- Sn2MnF6 (space group No. 14): DFT (PBEsol) unit-cell volume 324.2 Å³, number of formula units Z 2